DFT results

Sr2PtZn (space group R3m, No. 160) was studied in PBEsol, where its lowest zone-center optical phonon frequency (negative if imaginary) equals 76.43 cm⁻¹, its ρ_ph(300 K) in the ab plane equals 16.79 micro-ohm cm, its c-axis electron-phonon resistivity at room temperature equals 18.39 micro-ohm cm, its EPC constant λ equals 0.197 and its mean free path l_e of conduction electrons at room temperature equals 12.90 nm.